First-principles data

cubic Lu2ZnS4 (No. 227)
functional: r2SCAN+rVV10
net moment per formula unit: 0.00 μB